Computed values

## Ca$_{15}$NiIr$_{4}$O$_{24}$ (space group P2)
r²SCAN+U results
electronic DOS at the Fermi energy: 0.095 per eV per atom

## Cd4ZnO5 (space group R3m), holes
r²SCAN + spin-orbit coupling results
remark: The undoped crystal's own electrons and holes change the coefficient by 10 μV/K or more up to 10¹⁹ per cm³ at 300 K, up to 10²⁰ at 600 K and up to 10²⁰ at 900 K, and the second set's often at heavier doping and lower temperature too. Those values, of which some even have their sign reversed, hang on the gap, and on giving electrons and holes the same relaxation time. r2SCAN usually makes a gap too narrow
thermopower at 600 K for a doping level of 1e+18 cm⁻³: -120 μV K⁻¹
thermopower at 600 K for a doping level of 1e+19 cm⁻³: -81 μV K⁻¹
thermopower at 600 K for a doping level of 1e+20 cm⁻³: 263 μV K⁻¹
thermopower at 600 K for a doping level of 1e+21 cm⁻³: 168 μV K⁻¹

## Hf6PtSe2 (space group P-62m)
SCAN+rVV10 results
density of states within about 0.2 eV of the Fermi energy: 0.442 states/eV per atom

## Zr$_{9}$Ni$_{9}$Al$_{2}$Si$_{7}$ (space group P$\bar{6}$m2)
r2SCAN meta-GGA results
D$_{calc}$: 6.52 g/cm3
energy above the convex hull of competing phases: 78 meV per atom
crystal binding energy relative to isolated atoms: 5.72 eV/atom
DOS at the Fermi level: 0.53 per eV per atom

## PtAu$_{4}$ (space group I4/mmm), (103) facet
r2SCAN meta-GGA results
surface formation energy: 1.11 J m-2

## Mg3SnSi2O8 (space group C2/m), -1% biaxial strain in the (100) plane
mTASK results
calculated E$_{g}$ (direct): 3.865 eV

## Ag2AlFeCl6I2 (space group P1), spins alternating (010) planes
DFT (PBEsol) results
volume: 30.5 Å^3/atom

## Hf3Te4 (space group P63/m)
r²SCAN+rVV10 results
bulk modulus B: 56 GPa

## BPH$_{4}$ (space group Pmma)
the Bethe-Salpeter equation (on r²SCAN's bands) results
E$_{b}$^BSE (lowest singlet exciton): 0.948 eV
energy separation from S$_{1}$ to the first bright excitonic state: 31 meV
energy difference ΔE between the first non-dark singlet state and the lowest singlet state: 31 meV
total oscillator strength of the first bright excitonic transition: 11.88 per nm³
oscillator strength of the first bright exciton along its strongest polarization direction: 35.6 per nm³
singlet–triplet exchange splitting of the lowest exciton: 306.3 meV

## double perovskite Ba$_{2}$MgReO$_{6}$
r2SCAN meta-GGA results
remark: In frozen waves, with the same functional and other k-points, the mode nearest to the one at 19i cm⁻¹ lies at 121, so that frequency is doubtful
pressure shift rate of the highest-frequency vibrational mode: 5.7 cm-1/GPa
γ$_{i}$ of the highest-frequency mode: 0.98
minimum mode Grüneisen parameter for frequencies at or above 50 cm-1: 0.67
K: 136 GPa

## Ta4WSe10 (space group Cm)
r²SCAN+rVV10 results
plasma frequency ω$_{p}$: 1.22 eV
Fermi velocity v$_{F}$ (rms): 2.66 ×10⁵ m/s
electrical resistivity times electron MFP: 97.8 ×10⁻¹⁶ Ω m²
minimum plasma frequency: 1.08 eV
ω$_{p}$,max: 1.38 eV
product of resistivity and electron mean free path along the most favourable axis: 84.8 ×10⁻¹⁶ Ω m²

## CaTiTeO$_{6}$ (space group P312)
HSE06 hybrid DFT results
calculated smallest direct gap: 4.59 eV
calculated E$_{g}$^SOC: 4.30 eV
calculated spin-orbit-corrected direct band-gap energy: 4.58 eV

## Na$_{2}$CuIrF$_{7}$ (space group Imma)
r2SCAN meta-GGA results
SOC-corrected cohesive energy: 3.89 eV/atom

## Sb$_{2}$Te$_{3}$(0001) grown on hexagonal BN(0001)
r²SCAN+rVV10 results
interfacial work of separation: 0.28 J m-2
minimum interfacial distance: 3.81 Å
dipole-induced potential shift at the interface: 0.27 eV

## PuSe$_{2}$Br$_{2}$ (space group P$\bar{1}$)
r²SCAN+rVV10 results
volume: 30.8 Å^3/atom

## Ca2ZrSnN4 (space group P2/m)
r2SCAN meta-GGA results
ω$_{LO}$,max: 617 cm⁻¹

## Ag$_{2}$MnAlTe$_{4}$ (space group I$\bar{4}$)
r²SCAN+rVV10 results
bulk modulus B: 47 GPa

## InAl$_{2}$P$_{3}$ (space group Cc)
r2SCAN meta-GGA results
electronic dielectric constant: 8.02
ionic dielectric constant ε$_{ion}$: 2.48
n: 2.83
refractive index anisotropy (Δn): 0.023
electronic zero-frequency reflectivity R(0): 0.229
electronic polarizability: 22.2 Å³ per formula unit

## COTe (space group R3m)
HSE06+BSE results
ground-state direct-exciton binding energy: 2.804 eV
lowest dipole-allowed exciton energy: 3.312 eV

## ZnHgSi$_{2}$P$_{4}$ (space group I$\bar{4}$)
PET-OMat-S (machine-learned potential) results
formation energy per atom: -0.19 eV/atom

## YbBr$_{2}$ (space group Pnnm)
r²SCAN shifted to the HSE06 gap + spin-orbit coupling results
refractive index extrapolated to infinite wavelength: 1.89
electronic dielectric constant: 3.55
refractive index at a wavelength of 589 nm: 1.98
long-wavelength refractive-index anisotropy: 0.072
Δn(589 nm): 0.115
energy at which direct absorption first reaches 1 per micrometre: 2.65 eV

## UAu$_{2}$Al (space group Pnma)
r2SCAN meta-GGA results
Al-site V$_{zz}$: -0.46 ×10²¹ V/m²
absolute value of eQV_zz/h at the aluminum nucleus: 1.62 MHz
maximum aluminum nuclear quadrupole resonance (NQR) frequency: 0.480 MHz

## LaTiAlGe2 (space group I-4m2), V substituting for Ti, 1 in 5
DFT (PBEsol) results
density of states within about 0.4 eV of the Fermi energy: 0.756 states/eV per atom
spin polarisation of the electronic states near the Fermi level: 3.51 %
net μ$_{spin}$ per cell: 1.264 μ_B
largest local spin magnetic moment μ$_{spin}$: 1.202 μ_B

## Sc$_{4}$HfN$_{5}$ (space group I4/mmm), V$_{N}^{×}$, μ_N at the N-rich limit
r2SCAN meta-GGA results
ΔE$_{f}$: 4.39 eV

## Nb$_{11}$Os (space group Immm)
DFT-LDA results
density of states within about 0.4 eV of the Fermi energy: 1.119 states/eV per atom

## HP2-SiS$_{2}$, Si$_{i}$
r²SCAN with HSE06 band edges results
ZPL (h⁺ capture at q = -1): 2.94 eV
E$_{rel}$ (h⁺ capture at q = -1): 0.82 eV
average vibrational quantum for hole capture by a center of charge -1: 32 meV
classical barrier for nonradiative hole capture in charge state -1: 1.36 eV
vertical emission energy for radiative hole capture by the -1 state: 2.12 eV
emission FWHM at 300 K for hole capture in charge state -1: 0.51 eV

## Ba$_{2}$Y$_{2}$O$_{5}$ (space group P4/mmm)
r2SCAN meta-GGA results
remark: has imaginary modes; without LO-TO splitting
ω$_{max}$(Γ): 696 cm⁻¹

## CaMg$_{4}$ (space group Immm)
r2SCAN meta-GGA results
bulk modulus B: 32 GPa

## Cu2HgSe2SnTe2 (space group C2, No. 5), missing Te atom (VTe), under the most favorable growth conditions for the defect
r²SCAN+rVV10 with HSE06 band edges results
remark: further charges may be stable
formation energy E$_{f}$ of the defect with charge 0 for a Fermi level at the top of the valence band: 1.27 eV

## V$_{3}$Si$_{2}$O$_{8}$ (space group Pc)
r²SCAN+U and HSE06 results
ε$_{s}$: 19.9

## RuAg$_{3}$ (space group P$\bar{6}$m2)
BEEF-vdW results
remark: doubtful
mean Fermi velocity ⟨v$_{F}$⟩: 5.555 10⁵ m/s
largest local spin magnetic moment μ$_{spin}$: 1.217 μ_B

## Pr$_{2}$O$_{2}$Te(101) grown on cubic HfO$_{2}$(111)
r²SCAN+rVV10 results
interfacial work of separation: 0.510 J m-2
minimum interfacial distance: 2.54 Å
dipole-induced potential shift at the interface: -0.187 eV